Simulation summary

* Ag2VO8P2 (P21/c): r²SCAN+U E(lowest non-altermagnetic order) − E(lowest altermagnetic order) -1.0 meV per magnetic atom
* Ti2MnO6 (I41md): r²SCAN+U E(lowest non-altermagnetic order) − E(lowest altermagnetic order) -2.5 meV per magnetic atom